Calculated properties

BaCsP (space group P4/nmm) was studied in MACE-MPA-0 (machine-learned potential), where its elastic tensor component C44 equals 8.11 GPa and its Poisson's ratio (Hill) equals 0.241.

Ta₄SiC₂Sb (space group P6̄m2) was studied in SevenNet-l3i5 (machine-learned potential), where its elastic tensor component C44 equals 62.10 GPa, its Poisson's ratio (Hill) equals 0.352, its polycrystalline P-wave velocity equals 4.541 km s⁻¹, its polycrystalline transverse sound velocity equals 2.167 km s⁻¹ and its Debye characteristic temperature from elastic data equals 294.1 K.

barium monosulfide (space group P6₃/mmc) was studied in PET-OMAD-S (machine-learned potential), where its elastic tensor component C44 equals 24.74 GPa, its Poisson's ratio (Hill) equals 0.284, its polycrystalline P-wave velocity equals 3.942 km s⁻¹, its polycrystalline transverse sound velocity equals 2.163 km s⁻¹ and its Debye characteristic temperature from elastic data equals 227.8 K.

Within SevenNet-0 (machine-learned potential), RhRuZr₄ (space group P4/mmm) is found to have an elastic tensor component C44 of 6.73 GPa, a Poisson's ratio (Hill) of 0.450, a polycrystalline P-wave velocity of 4.087 km s⁻¹, a polycrystalline transverse sound velocity of 1.236 km s⁻¹ and a Debye characteristic temperature from elastic data of 155.4 K.

GaPd₃Ca₂ (space group R3̄m) was studied in SevenNet-0 (machine-learned potential), where its elastic tensor component C44 equals 20.44 GPa, its Poisson's ratio (Hill) equals 0.368, its polycrystalline P-wave velocity equals 4.289 km s⁻¹, its polycrystalline transverse sound velocity equals 1.957 km s⁻¹ and its Debye characteristic temperature from elastic data equals 245.3 K.

Within PET-OMat-S (machine-learned potential), Au₂MgSc (space group P4/mmm) is found to have an elastic tensor component C44 of 40.48 GPa, a Poisson's ratio (Hill) of 0.339, a polycrystalline P-wave velocity of 3.523 km s⁻¹, a polycrystalline transverse sound velocity of 1.739 km s⁻¹ and a Debye characteristic temperature from elastic data of 217.7 K.

ordered Ba₁.₅Sr₁.₅Sn₀.₅Ge₀.₅O (space group R3̄m) was studied in DFT (PBEsol), where its elastic tensor component C44 equals 33.27 GPa, its highest phonon frequency at q = 0 for the cell used in the calculation equals 323.7 cm⁻¹, its Poisson's ratio (Hill) equals 0.205, its polycrystalline P-wave velocity equals 4.141 km s⁻¹, its polycrystalline transverse sound velocity equals 2.523 km s⁻¹ and its Debye characteristic temperature from elastic data equals 271.8 K.

ZnYPS (space group R3̄m) was studied in PET-OMAD-S+D3(BJ) (machine-learned potential), where its elastic tensor component C44 equals 24.07 GPa and its Poisson's ratio (Hill) equals 0.280.